Within r²SCAN+rVV10, BiHgTl3 in Cmmm, #65 is found to have a magnetic moment of 0.00 μB/formula unit.
Within PBE, RhRuZn2 in Fm-3m (remark: another spin order may be lower) is found to have a net moment per formula unit of 0.92 μB.